DFT results

Li4Mn2Si3O10 [C2/c] was studied in r2SCAN+U, where its magnetic moment per formula unit equals 0.00 μB.
Within r2SCAN, tetragonal RbCuZnS2 [I4/m] is found to have a net moment per formula unit of 0.00 μB.
Within r2SCAN, tetragonal ThIr2Si2 [P4/nmm] is found to have a magnetic moment of 0.00 μB per formula unit.
LiCuBe [Imma] was studied in r2SCAN, where its total magnetic moment equals 0.00 μB/formula unit.
Cu5AlS4 [I-4] was studied in r2SCAN, where its net magnetic moment equals 0.00 μB/formula unit.
cubic MgTe3 [Im-3m] was studied in r2SCAN+rVV10, where its total magnetic moment equals 0.00 μB per formula unit.
rhombohedral CsPrS2 [R-3m] was studied in r2SCAN (remark: doubtful: the cell isn't fully relaxed; other calculations of this phase find no net moment), where its net magnetic moment equals 2.0 μB/formula unit.
Within r2SCAN, tetragonal Ag2WS4 [I-42m] is found to have a net magnetic moment of 0.00 μB per formula unit.
Within r2SCAN, tetragonal ScNiBiO [P4/nmm] (remark: the magnetic order is undecided) is found to have a magnetic moment of 0.3 μB per formula unit.
Hf4N5 [I4/m] was studied in r2SCAN, where its total spin moment equals 0.00 μB/formula unit.
Within PBEsol, tetragonal Fe6PtCu [P4/mmm] (remark: another spin order may be lower) is found to have a magnetic moment of 14.91 μB/formula unit.
Within r2SCAN, triclinic SrMo2O7 [P1] is found to have a magnetic moment of 0.00 μB per formula unit.